[GGA-PBE] CsAlGeO4 [#159]: conventional cell volume = 246.5 Å³, number of formula units Z = 2
[r2SCAN+rVV10] Mo2SSe3 [#164]: conventional cell volume = 239.7 Å³, number of formula units Z = 2
[GGA-PBE] RuCoPtAl3 [#99]: conventional cell volume (6 atoms) = 79.75 Å³
[r2SCAN+rVV10] Rb2AgP [Cmcm]: conventional cell volume = 485.9 Å³, number of atoms in the cell = 16, volume per atom = 30.37 Å³
[GGA-PBEsol] Pb2HfZrO6 [#25]: conventional cell volume = 142.8 Å³, number of atoms in the cell = 10
[GFN1-xTB (tight binding)] Ir7Al [#225]: conventional cell volume = 458.8 Å³, number of formula units Z = 4, volume per atom = 14.34 Å³
[HSE] CdHg3MgTe5 [#160]: conventional cell volume (hexagonal axes) = 1051 Å³, number of atoms in the cell = 30, volume per atom = 35.03 Å³
[HSE] Sr2ZrSnO6 [#123]: conventional cell volume (10 atoms) = 137.9 Å³
[r²SCAN] MnPd3H [#221]: conventional cell volume (Z = 1) = 62.25 Å³
[EAM (force field)] CuAl [P-6m2] (remark: doubtful: it relaxed to a cell whose proportions differ from the given one's by over 8%): conventional cell volume (2 atoms) = 28.66 Å³, volume per atom = 14.33 Å³
[GGA-PBEsol] Rh3Pd2PtO6 [C2/m]: conventional cell volume (Z = 2) = 282.1 Å³
[r²SCAN] KNa2CuF8 [#2]: conventional cell volume = 156.6 Å³, number of atoms in the cell = 12
[GGA-PBEsol] Y3Rh2Ag [#123]: conventional cell volume (6 atoms) = 123.5 Å³
[GGA-PBEsol] Ta3Si [#82]: conventional cell volume (32 atoms) = 530.2 Å³
[rVV10] CdI2 [#166]: conventional cell volume (hexagonal axes) = 657.8 Å³, number of formula units Z = 6
[PET-OMat-S (machine-learned potential)] InGa2Al2P5 [#160]: conventional cell volume (hexagonal axes, 30 atoms) = 657.7 Å³
[BEEF-vdW] Ta2W3Ru2 [R-3m]: conventional cell volume (hexagonal axes) = 339.4 Å³, number of atoms in the cell = 21, volume per atom = 16.16 Å³
[GGA-PBEsol] Mo2IrAg2Pt3 [#25]: conventional cell volume = 121.2 Å³, number of atoms in the cell = 8, volume per atom = 15.15 Å³
[r²SCAN] Ca2SnS4 [#55]: conventional cell volume (14 atoms) = 320.8 Å³
[AM05] YPd2B2C [I4/mmm]: conventional cell volume (Z = 2) = 148.3 Å³
[r²SCAN] Na2S [#194]: conventional cell volume (6 atoms) = 120.3 Å³
[GGA-PBEsol] C15 NdPt2: conventional cell volume = 455.0 Å³, number of atoms in the cell = 24
[PET-OMat-S (machine-learned potential)] Ir4Rh2NiAl7 [C2/m]: conventional cell volume (Z = 2) = 377.4 Å³, volume per atom = 13.48 Å³
[GGA-PBEsol] BaZnIn3 [I4mm]: conventional cell volume (10 atoms) = 264.6 Å³
[vdW-DF2] ScInAlGaN4 [Cm]: conventional cell volume = 184.7 Å³, number of atoms in the cell = 16
[r2SCANh] Mg15GaSi15BAs32 [#1]: conventional cell volume = 1468 Å³, number of atoms in the cell = 64
[SevenNet-l3i5+D3(BJ) (machine-learned potential)] LiAg3ZrSe4 [#215]: conventional cell volume (9 atoms) = 225.6 Å³
[SG4] CsRbMg4Hg4As6 [#69]: conventional cell volume = 1662 Å³, number of formula units Z = 4, volume per atom = 25.97 Å³
[r²SCAN] half-Heusler GdPtSb: conventional cell volume = 291.4 Å³, number of atoms in the cell = 12, volume per atom = 24.28 Å³
[HSE] TiAl3-type Pd3In [#139]: conventional cell volume = 128.2 Å³, number of formula units Z = 2, volume per atom = 16.03 Å³
[r²SCAN] MgTiGa6 [#225]: conventional cell volume = 522.2 Å³, number of formula units Z = 4
[r2SCAN+rVV10] C6H12CoN8O8 [#2]: conventional cell volume (Z = 1) = 346.2 Å³